Computed values

When GeF4 [C2/c] is calculated with HSE06+BSE, the binding energy Eb of the lowest-energy direct exciton is 3.767 eV, the photon energy of the first optically allowed exciton resonance is 5.294 eV and the n(589 nm) with excitonic effects is 1.440.
We ran r²SCAN on SrMg₂Ga₂N₄ [Cm] and found that its static dielectric constant κ is 15.9.
We ran r²SCAN+rVV10 on a-SiC₁.₉₄₁ (2.610 g/cm3) (remark: a learned potential made the glass; this method failed its lab check; its conductivities tend to be low) and found that its kAF (T = 100 K) is 0.453 W m⁻¹ K⁻¹, its kAF (T = 150 K) is 0.720 W m⁻¹ K⁻¹, its kAF (T = 200 K) is 0.913 W m⁻¹ K⁻¹, its kAF (T = 250 K) is 1.05 W m⁻¹ K⁻¹, its kAF (T = 400 K) is 1.26 W m⁻¹ K⁻¹ and its kAF (T = 500 K) is 1.32 W m⁻¹ K⁻¹.
We ran r²SCAN on MnFe5Co6 [Immm] and found that its ρλ along the worst axis is 14.7 ×10⁻¹⁶ Ω m² and its spin polarization of the current is 89 %.
When Cs₂CoS₂ [Ibam] is calculated with r²SCAN+rVV10, the hull distance is 0.0 meV atom⁻¹, the cohesive energy of the solid is 3.61 eV per atom and the theoretical density is 4.21 g/cm3.
When a Li substitutional on Cu (site 1 of 2) in BaCu₃O₄ [Cmmm] (16.7% Li substitution) is calculated with HSEsol (remark: doubtful), the calculated width of the largest electronic gap close to EF is 1.091 eV, the total magnetization of the cell is 2 μB and the largest local magnetic moment (spin contribution) is 0.647 μB.
We ran r²SCAN+U on SrV₆O₁₁ [Cc] and found that its frequency of the highest phonon mode is 767 cm⁻¹, its maximum longitudinal phonon frequency at the Gamma point is 746 cm⁻¹, its mean vibrational frequency is 366 cm⁻¹, its Debye temperature from the mean phonon frequency is 702 K, its maximum phonon gap width Δω_max is 20 cm⁻¹ and its zero-point vibrational energy (ZPVE) is 68.0 meV atom⁻¹.
We ran r²SCAN+rVV10 on CsNiPu2Se4 [Cmcm] and found that its net spin moment is 1.12 μ_B/atom.
When Sr₂YCu₂CoO₇ [Fmmm] is calculated with r²SCAN+U, the Bader partial charge averaged over Sr sites is 1.61 e, the Bader partial charge averaged over Y sites is 2.24 e, the Bader partial charge averaged over Cu sites is 1.10 e, the Bader partial charge averaged over Co sites is 1.54 e and the Bader partial charge averaged over O sites is -1.32 e.
When BeCu₂SiTeSe₃ [Cm] is calculated with PET-OMat-S (machine-learned potential), the total energy with respect to the P1 configuration with 67% unlike-atom pairs is 27.81 meV atom⁻¹.
When pirquitasite (Ag₂ZnSnS₄) [I4̄] (at 8 GPa) is calculated with r²SCAN, the minimum optical phonon frequency ω_min at the Γ point (imaginary modes negative) is -30.66 cm⁻¹.
When the (102) surface of Ba₂SnSb₃ [Pnma] is calculated with r²SCAN+rVV10, the work function Φ is 2.96 eV.